First-principles data

AlSi in No. 10 by r2SCAN => ρ 2.49 g/cm³, formation energy with respect to competing phases 97 meV per atom, atomization energy per atom 4.03 eV atom⁻¹, DOS at E_F 0.24 per eV per atom
melt-quenched amorphous silicon zirconium aluminum oxide (Zr/(Si+Zr+Al) = 0.18, Al/(Si+Zr+Al) = 0.15) by r²SCAN+rVV10 (remark: a learned potential made the glass) => mass density 2.79 g/cm³
Zn2SiSe4 in I-4 by r2SCAN => ρ 4.83 g/cm³, formation energy with respect to competing phases 25 meV per atom, atomization energy per atom 3.22 eV atom⁻¹
PdTe4 in No. 14 by r²SCAN+rVV10 => ρ 7.27 g/cm³, formation energy with respect to competing phases 92 meV per atom, atomization energy per atom 3.01 eV atom⁻¹, DOS at E_F 0.41 per eV per atom
Sb3O2S3 in No. 139 by r²SCAN+rVV10 => ρ 5.42 g/cm³
amorphous As45Ge20Se35 by r²SCAN+rVV10 (remark: a learned potential made the glass) => mass density 4.62 g/cm³
NbNi3Se5 in No. 12 by r²SCAN+rVV10 => ρ 7.00 g/cm³, formation energy with respect to competing phases 56 meV per atom, atomization energy per atom 4.42 eV atom⁻¹, DOS at E_F 0.46 per eV per atom
CaZrPbO5 in No. 2 by r2SCAN => ρ 6.133 g/cm³, mean nearest-neighbour (NN) spacing 2.113 Å, lattice parameter a 5.524 Å, b 6.347 Å, c lattice constant 7.617 Å, average distance between Pb and its 4 nearest neighbours 2.104 Å
stannite CuZn2InS4 in No. 121 by r2SCAN => ρ 4.46 g/cm³, formation energy with respect to competing phases 5 meV per atom, atomization energy per atom 3.44 eV atom⁻¹
La2Cu3Ga in No. 69 by r2SCAN (remark: elastically unstable) => ρ 6.89 g/cm³
Na2NdP5O15 in No. 9 by r2SCAN => ρ 3.29 g/cm³, formation energy with respect to competing phases 34 meV per atom
NaTaSe2 in No. 160 by r²SCAN+rVV10 => ρ 7.56 g/cm³, formation energy with respect to competing phases 7 meV per atom, atomization energy per atom 4.82 eV atom⁻¹
NiPd2Cu in No. 139 by r2SCAN => ρ 10.62 g/cm³, formation energy with respect to competing phases 32 meV per atom, atomization energy per atom 4.22 eV atom⁻¹, DOS at E_F 0.59 per eV per atom
La4ZnSb2 in No. 122 by r²SCAN+rVV10 => ρ 6.52 g/cm³, formation energy with respect to competing phases 65 meV per atom, atomization energy per atom 4.39 eV atom⁻¹, DOS at E_F 0.64 per eV per atom
TiVFe4 in No. 216 by r2SCAN => ρ 6.88 g/cm³
melt-quenched amorphous gallium zinc oxide (Ga0.94Zn0.06O1.47) by r²SCAN+rVV10 (remark: a learned potential made the glass) => mass density 5.328 g/cm³, modulus of elasticity in tension 121.807 GPa, average cation coordination number 4.638, bond length (mean) 1.904 Å, energy of formation -1.987 eV atom⁻¹